Calculated properties

Compound & Space group & Case & Theory & Direction-averaged surface stress (tensile positive) [N/m] \\
\hline
Gd3CuSiS7 & P63 & (10-10) surface, ending in S over S and Gd & r2SCAN & 0.9 \\
Zn2SnO4 & P4122 & (100) surface, ending in half a plane of Zn2O4 over ZnSn & r2SCAN & 0.3 \\
AgAuS4 & P2/c & (010) surface, ending in Ag over 2 S & r2SCAN & 0.0 \\
pyrite-type MnTe$_{2}$(2 1 0) slab & - & outermost layer half a plane of Mn, subsurface Te & r²SCAN+rVV10 & 0.8 \\
tetragonal CaNi$_{2}$Ge$_{2}$(1 0 3) slab & I4/mmm & outermost layer Ni, subsurface Ge & r2SCAN & 0.0 \\
monoclinic Zr$_{4}$CuSi$_{4}$(0 0 1) slab & C2/m & outermost layer half a plane of Cu, subsurface ZrSi & r2SCAN & 0.6 \\
hexagonal SrPdAs(0001) slab & P6$_{3}$/mmc & outermost layer half a plane of Sr, subsurface PdAs & r2SCAN & -0.5 \\
Y2Ru3Ir & P63/mmc & (10-11) surface, ending in half a plane of Ir over YRu & r2SCAN & 2.6 \\